Simulation summary

triclinic Y₃GeTaCl₅ in P1, #1 by r²SCAN+rVV10 -> unit cell volume 1627 Å³, number of atoms in the cell 60
rhombohedral In₄Se₃S in R3m, #160 by r²SCAN+D3(BJ) -> unit-cell volume (hexagonal axes) 689.5 Å³, number of formula units Z 3
rhombohedral CaFe₂O₄ (calcium ferrite) in R3m, #160 by r²SCAN+U -> cell volume (hexagonal axes) 508.6 Å³, number of atoms in the cell 42, volume per atom 12.11 Å³
tetragonal Cd₃Zn₂Se₅ in I4̄m2, #119 by PET-OMAD-S (machine-learned potential) -> volume of the unit cell 514.3 Å³, number of formula units Z 2
cubic HgIn₂S₄ (mercury indium sulfide) in Fd3̄m, #227 by HSE06 -> conventional cell volume (56 atoms) 1303 Å³
hexagonal MoAs (molybdenum monoarsenide) in P6₃/mmc, #194 by PET-OMat-S (machine-learned potential) -> cell volume V 65.13 Å³, number of formula units Z 2
monoclinic LiPb₂BiTe₄ in P2/m, #10 by r²SCAN+rVV10 -> volume of the unit cell 253.5 Å³, number of atoms in the cell 8, volume per atom 31.69 Å³
monoclinic Hf₂CoSi₂ in C2/m, #12 by r²SCAN -> unit cell volume (Z = 4) 308.6 Å³
cubic NiSi (nickel monosilicide) in Fm3̄m, #225 by LDA -> conventional cell volume (Z = 4) 99.64 Å³, volume per atom 12.46 Å³
CaCd2P2 in P-3m1 by r²SCAN -> conventional cell volume 112.4 Å³, number of formula units Z 1, volume per atom 22.48 Å³
trigonal NaLiCuF₆ in P3̄1c, #163 by SevenNet-0 (machine-learned potential) -> unit cell volume (18 atoms) 221.4 Å³, volume per atom 12.30 Å³
hexagonal RbNbSeS in P6₃mc, #186 by r²SCAN+rVV10 -> cell volume (8 atoms) 178.3 Å³, volume per atom 22.29 Å³